Computed values

DFT (r2SCAN) gives ordered LiTa₀.₅Nb₀.₅O₃ (P4mm) a shear modulus of 68.5 GPa, a tensile modulus of 176 GPa, a Poisson's ratio of 0.28, a mass per unit volume of 5.13 g/cm3, a bulk modulus under hydrostatic loading of 130 GPa and a universal elastic anisotropy index of 1.3. DFT (LDA) gives a sheet of HgTeSe2 (C2/m) (3 layers) a cleavage energy E_cl of 0.5 J m-2. hybrid DFT (HSE06) gives Ca substituting for Sr in SrMgInAl2 (Imm2) (1 in 9) (remark: doubtful: it includes the strain energy of another functional's geometry) a substitution energy of 0.2 eV. r2SCAN+rVV10 predicts that NaBr(100)/Sr₂TiO₄(001) has a work of separation of 0.352 J m-2, a shortest interfacial contact distance of 2.36 Å and an interfacial dipole energy of 0.910 eV.